First-principles data

According to r2SCAN, Co5Ir2Ga in Cmmm has a formation energy of -0.04 eV/atom. At the r2SCAN, harmonic level, Fe4CoAl2 in R-3m shows a top of the phonon spectrum by r2SCAN of 360 cm⁻¹, a lowest phonon among the waves that double the cell (negative if imaginary) by r2SCAN of 90 cm⁻¹, a ratio of the lowest phonon gap's upper edge to its lower (1 if there is no gap) by r2SCAN of 1 and a harmonic heat capacity per volume at 298 K by r2SCAN of 3.08 MJ/(m³·K). At the r2SCAN level, a (101)-oriented surface of Ti3Ge (titanium germanide) in I-4 (top layer Ti, then Ge) shows a work function of 3.79 eV. According to r2SCAN, TmNi2P2 (thulium nickel phosphide) in I4/mmm has a mean Bader charge (Tm) of 1.69 e, a mean Bader charge (Ni) of -0.06 e and a mean Bader charge (P) of -0.79 e. At the LDA level, gold substituting for nickel in MgNiSi (magnesium nickel silicide) in P4/nmm (substituted fraction x = 1/8) (remark: doubtful: it includes the strain energy of another functional's geometry) shows a substitution energy of 1.02 eV. According to r2SCAN+rVV10, a ZnSiAs2(110)/Si3Ge(112) [diamond structure (110)] stack has a work of separation of 2.45 J/m², a shortest distance across of 2.34 Å and an interface dipole of -0.22 eV. According to r2SCAN, the Li-Pt-Au compound Li2PtAu5 in I4/mmm has a states at the Fermi level of 0.22 per eV per atom. At the r2SCAN level, LaNi2SnSb (lanthanum nickel tin antimonide) in P4/nmm shows a calculated band gap with spin-orbit coupling of 0.00 eV. According to r2SCAN, Li4Y3BiSe8 (lithium yttrium bismuth selenide) in R-3m has a rms displacement at 298 K (Li, c) of 0.191 Å, a rms displacement at 298 K (Li, perpendicular to c) of 0.220 Å, a rms displacement at 298 K (Y, c) of 0.111 Å, a rms displacement at 298 K (Y, perpendicular to c) of 0.091 Å, a rms displacement at 298 K (Bi, c) of 0.113 Å and a rms displacement at 298 K (Bi, perpendicular to c) of 0.097 Å. At the r2SCAN level, Pt5InSi (platinum indium silicide) in P4/mmm shows a rms displacement at 298 K (Pt, c) of 0.070 Å, a rms displacement at 298 K (Pt, perpendicular to c) of 0.074 Å, a rms displacement at 298 K (In, c) of 0.079 Å, a rms displacement at 298 K (In, perpendicular to c) of 0.077 Å, a rms displacement at 298 K (Si, c) of 0.071 Å and a rms displacement at 298 K (Si, perpendicular to c) of 0.070 Å. According to r2SCAN, a disordered solid solution of FexCd1−xPt (x = 0.25) in P4/mmm has a formation energy of -0.34 eV/atom. According to r2SCAN+rVV10, Cs2PdSb2 (cesium palladium antimonide) in Cmcm has an electrons per atom (filled shells, Cs 5p) of 6.0, a band centre from the valence band top (filled shells, Cs 5p) of -9.32 eV, an electrons per atom (filled shells, Pd 4d) of 9.4, a band centre from the valence band top (filled shells, Pd 4d) of -2.07 eV, an electrons per atom (filled shells, Sb 5s) of 1.7 and a band centre from the valence band top (filled shells, Sb 5s) of -8.54 eV.